Calculated properties

With r²SCAN, we obtain for IrMgO6Sr2 (I4/m) a total magnetic moment of 0.00 μB per formula unit.
Calculations on AlB2-type B2Mn with LAK (remark: in its own antiferromagnetic order) yield a total magnetic moment of 0.00 μB per formula unit.
With r²SCAN, we obtain for AlAs24Co7K (R3) (remark: the magnetic order is undecided) a total magnetic moment of 0.95 μB per formula unit.
Calculations on Al3Ba3Ge2Si (P-62m) with r2SCAN+rVV10 yield a total magnetic moment of 0.00 μB per formula unit.
Calculations on IrNiO6Sr3 (R-3c) with r2SCAN+U yield a total magnetic moment of 1.00 μB per formula unit.
Calculations on α-NaVO3 (C2/c) with r²SCAN yield a total magnetic moment of 0.00 μB per formula unit.
Calculations on B4NbTi2 (Immm) with r²SCAN yield a total magnetic moment of 0.00 μB per formula unit.
With r2SCAN+rVV10, we obtain for Ir2Se3Si3 (R-3) a total magnetic moment of 0.00 μB per formula unit.